{"formula": "Sr8Cu4(AsO4)7(CO3)F", "sg": "Pm", "xc": "r2SCAN+U", "formation energy per atom [eV/atom]": -2.16}
{"formula": "Ca2LaFeO6", "sg": "Fm-3m", "xc": "r²SCAN", "remark": "not the ground state", "formation energy per atom [eV/atom]": -2.44}
{"formula": "Si3As4", "sg": "P-43m", "case": "electrons", "xc": "HSE06 + spin-orbit coupling", "maximum power factor divided by relaxation time at 900 K with a Seebeck coefficient magnitude of at least 100 μV/K [×10¹⁰ W/(m K² s)]": 38}
{"formula": "BaLaAlO4", "sg": "P212121", "xc": "r2SCAN shifted to the HSE06 gap", "index of refraction along a at a wavelength of 589 nm": 1.91, "refractive index for 589 nm light polarised parallel to the b-axis": 1.95, "nc(589 nm)": 1.93}
{"formula": "Mg14AlSn", "sg": "Amm2", "xc": "r²SCAN", "ρλ figure of merit along the worst transport axis [×10⁻¹⁶ Ω m²]": 13.7}
{"formula": "RbRaAsS4", "sg": "P21/m", "xc": "r2SCAN+rVV10", "Rb 4p orbital occupancy per atom": 6.0, "mean energy of the filled rubidium 4p states measured from the valence band edge [eV]": -9.96, "As 4s orbital occupancy per atom": 1.4, "mean energy of the filled arsenic 4s states measured from the valence band edge [eV]": -12.78, "As 4p orbital occupancy per atom": 2.8, "S 3p orbital occupancy per atom": 4.8}
{"formula": "As2Te2S", "sg": "R-3m", "xc": "r2SCAN + spin-orbit coupling", "remark": "The undoped crystal's own electrons and holes change the coefficient by 10 μV/K or more up to 10¹⁸ per cm³ at 600 K and up to 10¹⁹ at 900 K, and the second set's often at heavier doping and lower temperature too. Those values hang on the gap, and on giving electrons and holes the same relaxation time. r2SCAN usually makes a gap too narrow. HSE06 gives these bands a gap of 0.81 eV", "ratio of a-axis electrical conductivity to relaxation time at 600 K without doping [×10¹⁸ per Ω m s]": 0.033, "ratio of a-axis electrical conductivity to relaxation time at 900 K without doping [×10¹⁸ per Ω m s]": 0.45, "conductivity-to-relaxation-time ratio (undoped, c direction, 600 K) [×10¹⁸ per Ω m s]": 0.011, "conductivity-to-relaxation-time ratio (undoped, c direction, 900 K) [×10¹⁸ per Ω m s]": 0.15}
{"formula": "Li2MnZr6Cl15", "sg": "I4/mmm", "xc": "r²SCAN", "average partial charge on lithium by Bader partitioning [e]": 0.92, "average partial charge on manganese by Bader partitioning [e]": -1.99, "average partial charge on zirconium by Bader partitioning [e]": 1.85, "average partial charge on chlorine by Bader partitioning [e]": -0.73}
{"formula": "Mg2NF", "sg": "I41/amd", "case": "holes", "xc": "r2SCAN + spin-orbit coupling", "Seebeck coefficient α for a doping density of 1e+18/cm³ at 600 K [μV K⁻¹]": 772, "Seebeck coefficient α for a doping density of 1e+19/cm³ at 600 K [μV K⁻¹]": 574, "Seebeck coefficient α for a doping density of 1e+20/cm³ at 600 K [μV K⁻¹]": 376, "Seebeck coefficient α for a doping density of 1e+21/cm³ at 600 K [μV K⁻¹]": 179}
{"formula": "ZrMo2Te6", "sg": "P-31m", "xc": "rVV10", "frequency of the lowest Γ-point optical mode (negative values denote imaginary frequencies) [cm^-1]": -59.31}
{"formula": "Hf2CoCu", "sg": "P21/m", "xc": "r²SCAN", "remark": "metallic, and in good metals electrons carry most of the heat", "bulk modulus divided by modulus of rigidity": 3.15, "longitudinal speed of sound [km s⁻¹]": 4.18, "vt [km s⁻¹]": 1.98, "mean sound velocity vm [km s⁻¹]": 2.22, "Debye temperature θD [K]": 261, "theoretical minimum κL [W m-1 K-1]": 0.71}
{"formula": "Bi6MnSe10", "sg": "R-3m", "xc": "r2SCAN+rVV10 shifted to the HSE06 gap", "static refractive index n(0)": 3.94, "ε∞": 15.6, "refractive index at 589 nm": 5.38, "static electronic birefringence": 0.142, "optical birefringence at 589 nm": 0.754, "direct absorption edge (α = 1 μm⁻¹) [eV]": 1.36}
{"formula": "ordered Ba0.25Sr0.75Si2", "sg": "P-3m1", "xc": "WC", "density of states within about 0.4 eV of the Fermi energy [states/eV per atom]": 0.249}
{"formula": "Cs2Bi2O5", "sg": "Imma", "xc": "r²SCAN", "shear modulus μ [GPa]": 46, "tensile modulus [GPa]": 111}
{"formula": "cubic antiperovskite Ca3GeO", "sg": "Pm-3m", "xc": "r²SCAN", "compression modulus [GPa]": 65}
{"formula": "AuInS2", "sg": "R-3m", "xc": "PET-OMAD-S (machine-learned potential)", "frequency of the lowest Γ-point optical mode (negative values denote imaginary frequencies) [cm^-1]": 64.39}
{"formula": "GaAl2Sb3", "sg": "Cc", "case": "substitutional silicon on the aluminum site, position 4a, x/a = -0.0, y/b = 0.25, z/c = 0.5", "xc": "r2SCAN+rVV10 with HSE06 band edges", "zero-phonon line energy E_ZPL for capture of a hole by the defect with charge -1 [eV]": 1.22}
{"formula": "LiLa3B2O8", "sg": "P-3m1", "xc": "r²SCAN", "me* in the ab plane [m0]": 1.6, "electron effective mass me* along the c direction [m0]": 4.0}
{"formula": "TiTaNbMo6", "sg": "Fmm2", "case": "Zr substituting for Nb, 1 in 4", "xc": "r²SCAN", "substitutional energy [eV]": 0.68}
{"formula": "AgMnO3", "sg": "P-1", "xc": "r2SCAN+U", "d ln M/d ln V": 0.57, "bulk modulus [GPa]": 141}
{"formula": "Ba2Pt2InSn3", "sg": "Cm", "xc": "r²SCAN", "interband ε2 averaged over 800–2500 nm": 24}
{"formula": "InHf4N3", "sg": "P63/mmc", "xc": "r²SCAN", "elastic constant C11 [GPa]": 369, "elastic constant C12 [GPa]": 114, "elastic constant C13 [GPa]": 128, "elastic constant C33 [GPa]": 306, "elastic constant C44 [GPa]": 131}
{"formula": "Ga3AlPAs3", "sg": "P3m1", "xc": "GGA-PBEsol", "theoretical band gap Eg [eV]": 0.82}
{"formula": "CdIn4Sb4Se", "sg": "R3m", "xc": "SevenNet-l3i5 (machine-learned potential)", "frequency of the lowest Γ-point optical mode (negative values denote imaginary frequencies) [cm^-1]": 21.23}
{"formula": "CaRuAl4Si2", "sg": "P4/mmm", "xc": "r²SCAN", "reflectivity for light of wavelength 450 nm [%]": 46, "reflectivity for light of wavelength 550 nm [%]": 48, "reflectivity for light of wavelength 633 nm [%]": 51, "reflectivity for light of wavelength 650 nm [%]": 52}
{"formula": "MnAg2Au6", "sg": "C2/m", "xc": "r²SCAN", "DOS at EF with SOC [per eV per atom]": 0.28}
{"formula": "Ca6GaN5", "sg": "P63/mcm", "case": "O on N's site, site 4d at 1/3 2/3 0", "xc": "HSE06", "(1+/0) CTL above the VBM [eV]": 1.60, "(1+/0) CTL below the CBM [eV]": 0.03}
{"formula": "SrAu2Al5", "sg": "Immm", "xc": "r²SCAN", "density of states at the Fermi energy [per eV per atom]": 0.26}
{"formula": "TiAlMo12", "sg": "P2/m", "xc": "MACE-MPA-0 (machine-learned potential)", "atomic volume [A^3/atom]": 15.6}
{"formula": "Eu2Pd2In", "sg": "C2/c", "xc": "r²SCAN", "formation energy per atom [eV/atom]": -0.77}
{"formula": "Hf3Ta3Si4", "sg": "Amm2", "xc": "r²SCAN", "atomic volume [A^3/atom]": 16.7}
{"formula": "FeAsO2Cl", "sg": "P21/m", "xc": "r2SCAN+U", "Fe 3d orbital occupancy per atom": 6.2, "mean energy of the filled iron 3d states measured from the valence band edge [eV]": -3.88, "As 4s orbital occupancy per atom": 1.5, "mean energy of the filled arsenic 4s states measured from the valence band edge [eV]": -7.91, "As 4p orbital occupancy per atom": 1.7, "mean energy of the filled arsenic 4p states measured from the valence band edge [eV]": -4.71}